compound  symmetry  functional  remark  result
Fm-3m PtIn2(111) on Pnma InSbS3(001)  -  r²SCAN+rVV10  this method failed a lab check: work of separation  work of separation W_sep 0.443 J m⁻²
Na3Se6Sm2Tm  C2/m, monoclinic  r²SCAN+rVV10 shifted to the HSE06 gap  4f levels left out  direct absorption onset at α = 1 μm⁻¹ 3.46 eV; computed offset of the absorption onset above the band gap 0.88 eV; direct absorption onset at α = 10 μm⁻¹ 3.55 eV; 589 nm absorption coefficient due to k-conserving transitions 0.00 per μm; ideal PCE at 0.5 μm absorber thickness (direct transitions only) 1.2 %
As2Ba2Ge2MgMn2Zn5  I4/mmm, tetragonal  DFT (r2SCAN)  -  cell volume per atom 20.9 Å3/atom
AsCs3Te3  C2/m, monoclinic  r²SCAN+rVV10  -  m_e* (DOS) 3.1 m_e; effective density of states for electrons at T = 300 K 1.4e+20 cm^-3; CB1–CB2 separation 0.51 eV; m_h 1.2 m_e; m*_DOS,h 2.6 m_e; effective density of states at the valence band edge at 300 K 1.1e+20 cm^-3